GGA-PBEsol run on Sr2Sn4Sb3As in Cm finished: cell volume V = 608.0 Å³, number of formula units Z = 2
r²SCAN run on Mg4VO5 in I4/mmm finished: unit cell volume (Z = 2) = 189.0 Å³
PET-OMat-S (machine-learned potential) run on Ba3Rh6Zn2Cd in C2/m, monoclinic finished: cell volume (Z = 2) = 604.6 Å³, volume per atom = 25.19 Å³
r2SCANh run on ZnAl2Se4 in I-4 finished: unit cell volume (14 atoms) = 337.5 Å³, volume per atom = 24.11 Å³